formula	symmetry	method	Sommerfeld coefficient γ [mJ/(mol K²)]
Ni3Cu7	C2/m	PBEsol+DMFT	16.92